Computed values

optB88-vdW run on Sr2TeBr2 [P-3m1] finished: unit cell volume (Z = 1) = 178.2 Å³
r2SCAN run on Fe4Ba3O12 [Im-3m] finished: unit cell volume (38 atoms) = 463.2 Å³, volume per atom = 12.19 Å³
r2SCAN+rVV10 run on TaXe8I7F56 [I4] finished: cell volume = 2400 Å³, number of formula units Z = 2
optB86b-vdW run on ZnLi4N2 [Immm] finished: unit cell volume = 183.1 Å³, number of atoms in the cell = 14, volume per atom = 13.08 Å³
r2SCAN+rVV10 run on AuK5I2Br2 [Cm] finished: unit cell volume (Z = 2) = 764.9 Å³
r2SCAN run on Sc2In2Te3Se [R3m] finished: unit cell volume (hexagonal axes) = 708.5 Å³, number of formula units Z = 3, volume per atom = 29.52 Å³
LDA run on half-Heusler MgNiSb [F-43m] finished: volume of the unit cell = 213.9 Å³, number of formula units Z = 4
r2SCAN run on RuLiCl6 [R-3] (remark: not the ground state) finished: cell volume (hexagonal axes, Z = 3) = 541.5 Å³
PBEsol run on AsInS2 [R3m] finished: unit-cell volume (hexagonal axes, Z = 3) = 260.7 Å³
PET-OMat-S (machine-learned potential) run on HfTaV [P3m1] finished: volume of the unit cell = 54.17 Å³, number of formula units Z = 1, volume per atom = 18.06 Å³
r2SCAN run on TeO3 [R-3c] finished: volume of the unit cell (hexagonal axes, 24 atoms) = 277.0 Å³, volume per atom = 11.54 Å³
SevenNet-0 (machine-learned potential) run on L12 MnPd3 [Pm-3m] finished: conventional cell volume = 60.88 Å³, number of formula units Z = 1
PET-OMAD-S (machine-learned potential) run on GeSiO4 [C2221] finished: cell volume V = 350.3 Å³, number of formula units Z = 4
r2SCAN+U run on Cr2CsF6 [C2/m] finished: unit cell volume (36 atoms) = 576.7 Å³
PET-OMat-S+D3(BJ) (machine-learned potential) run on Sn3S5Se [P3m1] finished: volume of the unit cell = 208.8 Å³, number of atoms in the cell = 9
LAK run on Ni2H [R-3m] (remark: doubtful) finished: cell volume V (hexagonal axes) = 73.10 Å³, number of atoms in the cell = 9, volume per atom = 8.122 Å³
r2SCAN run on Ga5Mn2Ti [I4/mmm] finished: volume of the conventional unit cell = 232.2 Å³, number of formula units Z = 2
r2SCAN run on Ba6O5F [C2/m] finished: conventional cell volume (24 atoms) = 509.0 Å³, volume per atom = 21.21 Å³
LDA run on AlNiPtHf [F-43m] finished: unit cell volume (Z = 4) = 235.3 Å³
r2SCAN run on B2 ScCd [Pm-3m] finished: cell volume (2 atoms) = 43.68 Å³
r2SCAN run on VAu3Te4 [P-43m] finished: volume of the conventional unit cell (Z = 1) = 244.4 Å³
vdW-DF3-opt1 run on Pb2SbAsO4I2 [Amm2] finished: cell volume V = 420.3 Å³, number of atoms in the cell = 20, volume per atom = 21.02 Å³
PBE run on AuYTl2Cl6 [Fm-3m] finished: volume of the unit cell = 1225 Å³, number of atoms in the cell = 40
GFN1-xTB (tight binding) run on GaIn2N3 [P3m1] finished: unit-cell volume (Z = 1) = 94.11 Å³, volume per atom = 15.68 Å³